Task: estimate the DFT-PBEsol result for monoclinic Mg₄S₃Se₂Zn (Cm).
Answer: cell volume (20 atoms) 463.0 Å³

Q: What does DFT-PBEsol give for cubic CdPt₄Sc (F4̄3m)?
A: The conventional cell volume is 410.1 Å³ and the number of formula units Z is 4.

Q: What does DFT-r2SCAN give for rhombohedral RuTa₄ (R3̄m)?
A: The unit cell volume (hexagonal axes) is 254.1 Å³ and the number of formula units Z is 3.

Q: What does DFT-r2SCAN give for orthorhombic Ni₅Sc₆ (Immm)?
A: The volume of the conventional unit cell (22 atoms) is 368.3 Å³ and the volume per atom is 16.74 Å³.

Q: What does DFT-r2SCAN give for 1T-RhTe2 (P-3m1)?
A: The unit cell volume is 74.16 Å³, the number of atoms in the cell is 3 and the volume per atom is 24.72 Å³.

Q: What does DFT-r2SCAN give for rhombohedral Al₃Ga₂InP₆ (R3)?
A: The unit-cell volume (hexagonal axes) is 762.6 Å³ and the number of formula units Z is 3.

Q: What does DFT-r2SCAN give for tetragonal Co₂Rh₄Si₆Sr₃ (I4̄m2)?
A: The volume of the unit cell (Z = 2) is 525.0 Å³.

Q: What does DFT-r2SCAN give for orthorhombic B₃Ba₃ClNaO₉Y (C222₁)?
A: The volume of the unit cell is 1119 Å³ and the number of formula units Z is 4.

Q: What does DFT-r2SCAN give for Cs2BaCeO4 (P2/m)?
A: The volume of the unit cell (Z = 1) is 172.1 Å³ and the volume per atom is 21.51 Å³.

Task: estimate the rev-vdW-DF2 result for orthorhombic titanium trialuminide (TiAl₃) (Pmmm).
Answer: unit cell volume (Z = 1) 64.73 Å³

Task: estimate the DFT-r2SCAN result for BaCo2Ge2 (I4/mmm).
Answer: unit cell volume (10 atoms) 201.8 Å³

Task: estimate the DFT-r2SCAN result for rhombohedral Al₅Ba₂Mg₁₂ (R3̄m).
Answer: unit-cell volume (hexagonal axes, Z = 3) 1367 Å³

Task: estimate the DFT-r2SCAN result for cubic CuGaMgPt (F4̄3m).
Answer: unit-cell volume 231.6 Å³, number of atoms in the cell 16 and volume per atom 14.47 Å³

Task: estimate the r²SCAN+D3(BJ) result for tetragonal GaInSe₂ (P4/mmm).
Answer: cell volume 90.26 Å³ and number of formula units Z 1

Q: What does r²SCAN+rVV10 give for orthorhombic C₂MnU (Pnma)?
A: The unit-cell volume (16 atoms) is 186.1 Å³.

Q: What does rev-vdW-DF2 give for trigonal Cd₆SSe₂Te₃ (P3m1)?
A: The volume of the unit cell is 385.8 Å³, the number of atoms in the cell is 12 and the volume per atom is 32.15 Å³.

Q: What does DFT-r2SCAN give for Mg2PCl (P-6m2)?
A: The volume of the conventional unit cell is 89.93 Å³ and the number of formula units Z is 1.

Task: estimate the MACE-MPA-0 (machine-learned potential) result for monoclinic HfS₄Ti (Pc).
Answer: unit cell volume 223.4 Å³, number of formula units Z 2 and volume per atom 18.62 Å³

Task: estimate the DFT-r2SCAN result for tetragonal Ga₄Ge₂RuY₂ (I4/mmm).
Answer: cell volume V 349.0 Å³ and number of formula units Z 2

Task: estimate the PET-MAD-S 1.6+D3(BJ) (machine-learned potential) result for cubic ordered Mg₀.₇₅Zn₀.₂₅O (Pm3̄m).
Answer: volume of the conventional unit cell 74.00 Å³ and number of atoms in the cell 8

Task: estimate the r²SCAN+rVV10 result for monoclinic C₃GaN₅ (P2₁/c).
Answer: unit cell volume (Z = 4) 350.3 Å³

Task: estimate the r²SCAN+rVV10 result for orthorhombic AsCd₂GaS₂ (Pmn2₁).
Answer: volume of the unit cell (12 atoms) 288.7 Å³

Task: estimate the PET-MAD-S 1.6 (machine-learned potential) result for monoclinic PdPtSi₂ (P2₁/m).
Answer: cell volume 119.7 Å³ and number of atoms in the cell 8

Q: What does DFT-PBEsol give for cubic Ge₂Ru (Fm3̄m)?
A: The cell volume V (Z = 4) is 201.2 Å³.